Computed values

KAuS5 [Ibam], N on S's site, site 8j at 0.07 0.16 0 by r2SCAN with HSE06 band edges -> zero phonon line (hole capture at charge -1) 1.58 eV, relaxation energy (hole capture at charge -1) 0.65 eV, mean phonon energy (hole capture at charge -1) 39 meV, classical barrier to nonradiative capture (hole capture at charge -1) 0.33 eV, emission peak if radiative (hole capture at charge -1) 0.93 eV, emission width at 300 K (hole capture at charge -1) 0.47 eV